At the r2SCAN+rVV10 level, half-Heusler LiMgBi (F-43m) shows an E_above_hull of 0.0 meV atom⁻¹, an atomisation energy per atom of 2.52 eV atom⁻¹, a ρ$_{calc}$ of 5.19 g cm⁻³ and an energy of formation including the spin-orbit interaction of -0.501 eV atom⁻¹. According to r2SCAN+rVV10, Bi$_3$Se$_4$ (No. 166) has a net magnetization of 0.00 μ_B/atom. At the DFT (r2SCAN) level, a hole trapped by its own lattice distortion in AlMnSi (No. 107) (remark: no self-trapped carrier was found) shows an energy gain of the trapped state over the delocalized state of 0.00 eV. At the hybrid DFT (HSE06) level, MnCdPbCl$_6$ (No. 163) shows a calculated E$_g$^dir of 4.44 eV and a calculated E$_g$ (with SOC) of 3.69 eV.